Formula & Space group & Theory & Result \\
\hline
ZnCoNb & No. 189 & DFT-r2SCAN & bare intraband plasma frequency ħω_p 2.02 eV; smallest principal Drude plasma energy ħω_p 1.94 eV; lowest plasmon energy 15.92 eV; solar absorptivity of the opaque material 41 %; luminous transmittance of a 10 nm thick film 14 %; hyperbolic bandwidth 0.00 eV \\
AuAg₃Sc₄ & No. 123 & DFT-r2SCAN & bare intraband plasma frequency ħω_p 5.19 eV; smallest principal Drude plasma energy ħω_p 4.99 eV; lowest plasmon energy 11.12 eV; plasmonic FOM (−Re ε/Im ε) at 633 nm 0.40; solar absorptivity of the opaque material 41 %; luminous transmittance of a 10 nm thick film 55 % \\
quaternary Heusler MnCoNiSn & F-43m & DFT-r2SCAN & bare intraband plasma frequency ħω_p 5.83 eV; lowest plasmon energy 14.56 eV; solar absorptivity of the opaque material 48 %; luminous transmittance of a 10 nm thick film 33 %; average interband dielectric loss factor ε″ over the 800–2500 nm band 3.9 \\
Zn₃RhSc₂ & No. 166 & DFT-r2SCAN & bare intraband plasma frequency ħω_p 4.60 eV; smallest principal Drude plasma energy ħω_p 4.24 eV; lowest plasmon energy 13.59 eV; plasmonic FOM (−Re ε/Im ε) at 633 nm 0.22; solar absorptivity of the opaque material 39 %; luminous transmittance of a 10 nm thick film 30 % \\
Bi₃AmCe₂ & No. 164 & r2SCAN+rVV10 & bare intraband plasma frequency ħω_p 1.72 eV; smallest principal Drude plasma energy ħω_p 1.32 eV; lowest plasmon energy 9.98 eV; solar absorptivity of the opaque material 61 %; luminous transmittance of a 10 nm thick film 37 %; hyperbolic bandwidth 0.00 eV \\
Sn₂Ni₉Zr & No. 123 & DFT-r2SCAN & bare intraband plasma frequency ħω_p 2.39 eV; smallest principal Drude plasma energy ħω_p 2.25 eV; lowest plasmon energy 16.08 eV; plasmonic FOM (−Re ε/Im ε) at 633 nm 0.42; solar absorptivity of the opaque material 37 %; luminous transmittance of a 10 nm thick film 23 % \\
SnGaPt & No. 216 & DFT-r2SCAN & bare intraband plasma frequency ħω_p 7.03 eV; lowest plasmon energy 14.58 eV; plasmonic FOM (−Re ε/Im ε) at 633 nm 0.30; solar absorptivity of the opaque material 34 %; luminous transmittance of a 10 nm thick film 29 %; average interband dielectric loss factor ε″ over the 800–2500 nm band 19 \\
CdRh₃Zr₂ & No. 164 & DFT-r2SCAN & bare intraband plasma frequency ħω_p 4.15 eV; smallest principal Drude plasma energy ħω_p 3.69 eV; lowest plasmon energy 13.07 eV; solar absorptivity of the opaque material 48 %; luminous transmittance of a 10 nm thick film 29 %; hyperbolic bandwidth 0.00 eV \\